Crystal  Symmetry  Functional  Result
CoRhF6  P-1  r2SCAN+U  separation of the two highest valence bands in the VBM spin channel 0.01 eV
SrFePtO6  P312  r²SCAN  separation of the two highest valence bands in the VBM spin channel 0.01 eV
tungsten(IV) chloride (WCl4)  P-1  r2SCAN+U+rVV10  separation of the two highest valence bands in the VBM spin channel 0.14 eV
Cs3ScPu2Te6  C2/m  r2SCAN+rVV10  separation of the two highest valence bands in the VBM spin channel 0.15 eV
Bi2Fe2Al2O9  Pbam  r2SCAN+U  separation of the two highest valence bands in the VBM spin channel 0.00 eV
Tl3Sr2USe6  C2/m  r2SCAN+rVV10  separation of the two highest valence bands in the VBM spin channel 0.09 eV
Li2CrO3  C2/c  r2SCAN+U  separation of the two highest valence bands in the VBM spin channel 0.41 eV
Cs2CeP2S7  C2  r2SCAN+rVV10  separation of the two highest valence bands in the VBM spin channel 0.00 eV; absolute energy difference between the majority- and minority-spin VBMs 1.09 eV
TlCdMnCl5  C2/c  r2SCAN+U+rVV10  separation of the two highest valence bands in the VBM spin channel 0.00 eV
Ra2NpCmO6  C2/m  r²SCAN  separation of the two highest valence bands in the VBM spin channel 0.48 eV
FeSc7Br12  R-3  r2SCAN+rVV10  separation of the two highest valence bands in the VBM spin channel 0.00 eV
SrZnCo2F8  P2/m  r2SCAN+U  separation of the two highest valence bands in the VBM spin channel 0.00 eV
RaNiOsO6  P312  r2SCAN+U  separation of the two highest valence bands in the VBM spin channel 0.01 eV
Sr5Sb3O  I4/mcm  r2SCAN+rVV10  separation of the two highest valence bands in the VBM spin channel 0.15 eV
Y3ReO7  C222_1  r²SCAN  separation of the two highest valence bands in the VBM spin channel 0.17 eV
Gd2WO6  C2/c  r²SCAN  separation of the two highest valence bands in the VBM spin channel 0.13 eV
BaCu2O3  Cmmm  r²SCAN  separation of the two highest valence bands in the VBM spin channel 0.15 eV
CsNiIrF6  Imma  r2SCAN+U  separation of the two highest valence bands in the VBM spin channel 0.00 eV
Tl2MnNp2S6  C2/m  r2SCAN+rVV10  separation of the two highest valence bands in the VBM spin channel 0.10 eV
Ra2La2Mn4O11  Cmmm  r2SCAN+U  separation of the two highest valence bands in the VBM spin channel 0.00 eV
C16H40CuN14  I4/m  r2SCAN+rVV10  separation of the two highest valence bands in the VBM spin channel 0.75 eV; absolute energy difference between the majority- and minority-spin VBMs 0.62 eV
Mo3N2Cl11  Pca2_1  r2SCAN+U+rVV10  separation of the two highest valence bands in the VBM spin channel 0.00 eV; absolute energy difference between the majority- and minority-spin VBMs 0.56 eV
Cd2CoBr6  P-31m  r2SCAN+U+rVV10  separation of the two highest valence bands in the VBM spin channel 0.00 eV
PbCrO(BO3)  Pnma  r2SCAN+U  separation of the two highest valence bands in the VBM spin channel 0.63 eV